{"formula": "2H-zinc monosulfide", "case": "-1% uniaxial strain along [0001]", "xc": "Stillinger-Weber (force field)", "lowest optical-branch frequency at the BZ center (negative for an imaginary mode) [1/cm]": 89.93}
{"formula": "scandium aluminum nitride ScAl2N3", "sg": "I-4m2", "xc": "DFT-PBEsol", "lowest optical-branch frequency at the BZ center (negative for an imaginary mode) [1/cm]": 208.0, "average high-frequency dielectric constant": 5.561, "directionally averaged long-wavelength refractive index": 2.358, "birefringence (n_e − n_o)": 0.032}
{"formula": "TiGa2", "sg": "I4/mmm", "xc": "DFT-PBEsol", "lowest optical-branch frequency at the BZ center (negative for an imaginary mode) [1/cm]": 102.3}
{"formula": "TiHfGe2Si2", "sg": "F222", "xc": "DFT (r2SCAN)", "lowest optical-branch frequency at the BZ center (negative for an imaginary mode) [1/cm]": 120.2}
{"formula": "Al3P2As", "sg": "P3m1", "xc": "PET-OMat-S (machine-learned potential)", "lowest optical-branch frequency at the BZ center (negative for an imaginary mode) [1/cm]": 74.93, "average κ_L at 300 K [W m⁻¹ K⁻¹]": 47.28, "phonon thermal conductivity κ_ph in the plane normal to c at 300 K [W m⁻¹ K⁻¹]": 54.33, "κ_ph ∥ c at 300 K [W m⁻¹ K⁻¹]": 33.19, "isotropic average of the lattice thermal conductivity tensor at 300 K in the absence of isotopic disorder [W m⁻¹ K⁻¹]": 47.28}
{"formula": "zinc-blende CdTe", "sg": "F-43m", "case": "-2% biaxial strain in the (001) plane", "xc": "LAK", "lowest optical-branch frequency at the BZ center (negative for an imaginary mode) [1/cm]": 129.6}
{"formula": "rock-salt TaC", "sg": "Fm-3m", "case": "+1.6% biaxial strain in the (001) plane", "xc": "DFT-PBE", "lowest optical-branch frequency at the BZ center (negative for an imaginary mode) [1/cm]": 494.3}
{"formula": "Ru-Ag-Cu compound RuAgCu2", "sg": "P4/mmm", "xc": "DFT (r2SCAN)", "lowest optical-branch frequency at the BZ center (negative for an imaginary mode) [1/cm]": -40.30}
{"formula": "D022 titanium trialuminide", "case": "-0.8% uniaxial strain along [001]", "xc": "PET-MAD-S 1.6 (machine-learned potential)", "lowest optical-branch frequency at the BZ center (negative for an imaginary mode) [1/cm]": 210.8}
{"formula": "SiTiN2", "sg": "P4/nmm", "xc": "PET-MAD-S 1.6 (machine-learned potential)", "lowest optical-branch frequency at the BZ center (negative for an imaginary mode) [1/cm]": -229.8}
{"formula": "hafnium tin sulfide HfSnS4", "case": "isolated sheet", "xc": "DFT-PBE", "lowest optical-branch frequency at the BZ center (negative for an imaginary mode) [1/cm]": 37.28}
{"formula": "tungsten molybdenum silicide WMoSi4", "sg": "Cmmm", "xc": "DFT (r2SCAN)", "lowest optical-branch frequency at the BZ center (negative for an imaginary mode) [1/cm]": 185.8}
{"formula": "Cd-Pd compound CdPd", "sg": "P-6m2", "xc": "DFT-PBE", "lowest optical-branch frequency at the BZ center (negative for an imaginary mode) [1/cm]": 96.37}
{"formula": "common salt", "case": "+0.75% biaxial strain in the (001) plane", "xc": "DFT-PBEsol", "remark": "doubtful", "lowest optical-branch frequency at the BZ center (negative for an imaginary mode) [1/cm]": 160.1}
{"formula": "HfTi2CN2", "sg": "P3m1", "xc": "DFT-PBEsol", "lowest optical-branch frequency at the BZ center (negative for an imaginary mode) [1/cm]": 143.7, "ab-plane electron-phonon resistivity at 300 K [micro-ohm cm]": 20.81, "c-axis electron-phonon resistivity at 300 K [micro-ohm cm]": 20.65, "λ": 0.621, "electronic mean free path ℓ at 300 K [nm]": 4.725}
{"formula": "niobium zirconium oxide NbZr3O8", "sg": "I4/mmm", "xc": "DFT-PBE", "lowest optical-branch frequency at the BZ center (negative for an imaginary mode) [1/cm]": -201.4}